1. tetragonal Hf2TaAl [P4/mmm, No. 123]: r²SCAN energy above hull 90 meV/atom, cohesive energy 6.24 eV/atom, states at Fermi level 0.92 per eV per atom, unenhanced Sommerfeld coefficient 8.68 mJ/(mol K²), density 12.18 g/cm³, formation energy with spin-orbit coupling -0.173 eV/atom
2. AuIn2 with Cu on 3 of 7 Au sites and Zn on 7 of 14 In sites: r²SCAN (remark: it fails the test of stability) volume change on forming from the elements 5.52 %, heat of formation -0.1211 eV/atom, energy above competing phases 0.0983 eV/atom